Within HSE06+D3, Au3Al(NO2)4(NO3)16 in P-1 is found to have a cell volume V of 1041 Å³, a number of formula units Z of 1 and a volume per atom of 13.01 Å³.
PtAl3 in P63/mmc was studied in PET-MAD-S 1.6 (machine-learned potential), where its cell volume V (8 atoms) equals 126.3 Å³.